Simulation summary

BClCu₄N₂ (space group #123)
functional: PET-OMAD-S (machine-learned potential)
cell volume: 93.91 Å³
number of atoms in the cell: 8

Ga₂LaLuO₆ (space group #123)
functional: SevenNet-0 (machine-learned potential)
cell volume (Z = 1): 114.9 Å³